Formula	Symmetry	Theory	Result
YCrTiO₆	Cc, monoclinic	r2SCAN+U	closest Cr–O contact distance 1.70 Å; closest Ti–O contact distance 1.85 Å; closest Y–O contact distance 2.21 Å
BaAu2GaSi	P4/nmm	r2SCAN meta-GGA	closest Au–Si contact distance 2.56 Å; closest Au–Ga contact distance 2.68 Å; closest Ba–Au contact distance 3.46 Å
double perovskite Sr₂YbIrO₆	-	r2SCAN meta-GGA	closest Ir–O contact distance 1.95 Å; closest Yb–O contact distance 2.18 Å; closest Sr–O contact distance 2.54 Å
Pd₅Cu₄Au₄	I4/m, tetragonal	r2SCAN meta-GGA	closest Pd–Cu contact distance 2.61 Å; closest Cu–Au contact distance 2.66 Å
CdSn₂As₂	R-3m, rhombohedral	r2SCAN+rVV10	closest Sn–As contact distance 2.75 Å; closest Cd–As contact distance 2.89 Å
Li₂CrS₃	C2/c, monoclinic	r2SCAN meta-GGA	closest Cr–S contact distance 2.37 Å; closest Li–S contact distance 2.47 Å
Fr₃P₂	C2/c, monoclinic	r2SCAN+rVV10	d_NN(P–P) 2.15 Å; closest Fr–P contact distance 3.57 Å
CeMn₂UO₈	I-4, tetragonal	r2SCAN+U	closest Mn–O contact distance 1.89 Å; closest U–O contact distance 2.10 Å; closest Ce–O contact distance 2.23 Å
Cs₂IrF₆ (caesium hexafluoroiridate(IV))	P-3m1, trigonal	r2SCAN meta-GGA	closest Ir–F contact distance 1.95 Å; closest Cs–F contact distance 3.15 Å
LuBiSe₃	R3m, rhombohedral	r2SCAN+rVV10	closest Lu–Se contact distance 2.72 Å; closest Bi–Se contact distance 2.82 Å
Zr₂GeSi	Amm2, orthorhombic	r2SCAN meta-GGA	closest Ge–Si contact distance 2.52 Å; closest Zr–Si contact distance 2.72 Å
Mn₄PdS₈	C2/m, monoclinic	r2SCAN meta-GGA	closest Mn–S contact distance 2.31 Å; closest Pd–S contact distance 2.47 Å